Calculated properties

When SrCe2Se4 [I-42d] is calculated with r2SCAN+rVV10, the number of 5d electrons per cerium atom in filled states is 1.8, the number of 4f electrons per cerium atom in filled states is 1.2, the VBM-referenced center of mass of the occupied Ce 4f partial DOS is -0.20 eV, the number of 4p electrons per selenium atom in filled states is 4.8 and the VBM-referenced center of mass of the occupied Se 4p partial DOS is -2.74 eV.
When BaNi(SeO4)2 [R-3] is calculated with r2SCAN+U, the mean phonon frequency ⟨ω⟩ for Ba atoms is 83 cm^-1, the mean phonon frequency ⟨ω⟩ for Ni atoms is 212 cm^-1, the mean phonon frequency ⟨ω⟩ for Se atoms is 338 cm^-1 and the mean phonon frequency ⟨ω⟩ for O atoms is 449 cm^-1.
When CsBiHgBr6 [P312] is calculated with r2SCAN+rVV10, the hull distance is 58 meV per atom, the cohesive energy Ec is 2.42 eV per atom, the ρ is 4.66 g/cm3 and the formation energy with SOC is -0.937 eV per atom.
We ran HSE06 on Be6SiO8 [P-42m] and found that its computed smallest valence-to-conduction band separation at the same k-point is 8.56 eV.
When La2Co2Sn2C [C2/m] is calculated with r2SCAN, the unscreened Drude plasma energy is 3.21 eV, the smallest principal value of unscreened ħω_p is 2.56 eV, the lowest-energy plasmon is 13.70 eV, the solar absorptance αs (opaque) is 51 %, the luminous transmittance T_lum for a 10 nm thin film is 29 % and the spectral width of the hyperbolic regime is 0.00 eV.
We ran rVV10 on C17H15PO4 [P1] (remark: doubtful: the cell isn't fully relaxed) and found that its me* is 3.57 m_0.
We ran SevenNet-l3i5 (machine-learned potential) on AgAuGa2Se4 [I-4] (uniaxial [100] strain of +0.75%) and found that its average volume per atom is 25.8 Å³/atom.
When FeCoIr6 [P4/mmm] is calculated with r2SCAN, the average Bader charge of Fe is 0.92 e, the average Bader charge of Co is 0.64 e and the average Bader charge of Ir is -0.26 e.
When Ba3Au2Al7 [R-3m] is calculated with r2SCAN, the Im ε_inter at ħω = 0.5 eV is 67, the Im ε_inter at ħω = 0.75 eV is 54, the Im ε_inter at ħω = 1 eV is 40, the Im ε_inter at ħω = 1.25 eV is 28, the Im ε_inter at ħω = 1.5 eV is 23 and the Im ε_inter at ħω = 2 eV is 18.
We ran r2SCAN+SOC on Sm4N2S3 [C2/m] and found that its undoped Seebeck coefficient at 900 K in the density-of-states scattering model is 18 μV/K.
When La2Rh4GaP3 [P-4m2] is calculated with r2SCAN (remark: metallic, and in good metals electrons carry most of the heat), the B/G is 2.91, the vl is 5.29 km/s, the vt is 2.57 km/s, the average acoustic velocity is 2.88 km/s, the characteristic Debye temperature Θ is 333 K and the minimum lattice thermal conductivity is 0.87 W/(m·K).
When Mg2Pt9Bi [P4/mmm] is calculated with r2SCAN, the Im ε_inter at ħω = 3 eV is 19 and the Im ε_inter at ħω = 5 eV is 6.3.
When K2TiN2 [P-3m1] ((0001) plane strained biaxially by -2.4%) is calculated with r2SCAN, the εzz (z normal to the (0001) plane) is 0.475 %.
We ran r2SCAN+U shifted to the HSE06 gap on Sr2CrO3Cl [P4/nmm] and found that its long-wavelength index of refraction is 1.92, its electronic part of the relative permittivity (εel) is 3.67, its refractive index at a wavelength of 589 nm is 1.95, its long-wavelength refractive-index anisotropy is 0.008, its birefringence (λ = 589 nm) is 0.004 and its reciprocal dispersive power is 34.
When Ba2Cr2OSe2F2 [I4/mmm] is calculated with HSE06, the computed smallest valence-to-conduction band separation at the same k-point is 1.55 eV.
When glassy As31Sb26S25Se18 is calculated with r2SCAN+rVV10 (remark: a learned potential made the glass), the mass density is 4.589 g/cm3, the Young's modulus of elasticity is 22.380 GPa, the mean coordination number is 2.623, the mean bond length is 2.520 Å and the formation energy relative to the pure elements is -0.071 eV per atom.
We ran HSE06 on pyrite-type GeN2 [Pa-3] (remark: without LO-TO splitting) and found that its highest Γ-point phonon frequency is 1047 cm^-1.
When a Se vacancy defect (Vac_Se) in MgHg2Cd2Se5 [I-4m2] (Wyckoff 2c, x = 0, y = 0.5, z = 0.25) is calculated with HSE06 (remark: further charges may be stable), the charge-state transition level (0/2+) referenced to the VBM is 0.88 eV and the charge-state transition level (0/2+) under the CBM is 0.09 eV.
We ran r2SCAN on Y6Au5Zn [Cmmm] and found that its Y 4d PDOS at EF (states/eV/Y atom) is 0.65, its Au 5d PDOS at EF (states/eV/Au atom) is 0.069 and its Zn 3d PDOS at EF (states/eV/Zn atom) is 0.010.
When EuMgH4 [Cmc21] is calculated with r2SCAN, the average volume per atom is 11.7 Å³/atom.
We ran r2SCAN+rVV10 on the trigonal lanthanum oxide (0001)/monoclinic LSO (10-1) interface and found that its work of separation per unit area is 1.31 J/m2, its shortest nearest-neighbor distance across the interface is 2.06 Å and its interface dipole potential is -1.25 eV.
When La4Ga3 [R-3m] is calculated with r2SCAN, the Im ε_inter at ħω = 0.5 eV is 68, the Im ε_inter at ħω = 0.75 eV is 41, the Im ε_inter at ħω = 1 eV is 41, the Im ε_inter at ħω = 1.25 eV is 35, the Im ε_inter at ħω = 1.5 eV is 27 and the Im ε_inter at ħω = 2 eV is 20.
We ran r2SCAN on HfNiZn11 [C2/m] and found that its stiffness matrix element C46 is -0.8 GPa.
We ran r2SCAN on La2NiAuZn [P21/m] and found that its number of 5d electrons per lanthanum atom in filled states is 2.4, its centroid of the occupied La 5d PDOS (EF = 0) is -2.10 eV, its number of 4f electrons per lanthanum atom in filled states is 0.2, its centroid of the occupied La 4f PDOS (EF = 0) is -1.71 eV, its number of 3d electrons per nickel atom in filled states is 8.9 and its centroid of the occupied Ni 3d PDOS (EF = 0) is -1.91 eV.